Formula; Symmetry; Functional; Remark; Magnetic moment [μB per formula unit]
As3Cl7; P-1; rev-vdW-DF2; -; 0.00
α-bismuth ferrite; -; PBE0; in its own antiferromagnetic order; 0.00
WNb₄O₁₃; P1; r²SCAN; -; 0.00
La8Ru3Ir2; C2/m; r²SCAN; -; 0.00
NpAsSe; P4/nmm; HSE06; another spin order may be lower; 3.88
AlIn₃Li₄Ge₄; P-43m; r²SCAN+rVV10; -; 0.00
AlMnLa₂Si₂; P-3m1; r²SCAN; -; 0.00
BiBe₂Cu₄Mn₃; P4/nmm; r²SCAN+rVV10; -; 3.27
Al₃Ga₂Zn; P-3m1; PBEsol; -; 0.00
2H-vanadium diselenide; P6₃/mmc; MS0; other calculations of this phase find no net moment; 1.00
HfCuY₂O₆; P2₁/c; r²SCAN; -; 0.00
Ni₂PtPd; P2/m; LDA (VWN); another spin order may be lower; 2.00
Ti13Nb4O4N15; P-3m1; r²SCAN; -; 0.00
ReHgO₃; Pmmm; r²SCAN+rVV10; -; 0.00
ilmenite-type MnGeO3; R-3; r²SCAN+U; -; 0.00
dysprosium dihydride (DyH₂); Fm-3m; LDA; other calculations of this phase find no net moment; 4.67
perovskite potassium copper fluoride; I4/mcm; MS2; in its own antiferromagnetic order; 0.00
SnMnAgCuSe₄; I-4; HSE06; another spin order may be lower; 5.00
RbGaAl2As2Te2; I-4m2; HSE06+D3; -; 0.00
O1-cobalt dioxide; P-3m1; r²SCAN+rVV10; other calculations of this phase find no net moment; 1.01
Ti₂NaN₃; Imm2; PBEsol; -; 0.00
BaGe2O4; Pnma; r²SCAN; -; 0.00
Ag₂Tl₂ICl₃; Fmm2; r²SCAN+rVV10; -; 0.00
Bi₂Sm₃; I4/mmm; r²SCAN; 4f moments left out; 0.00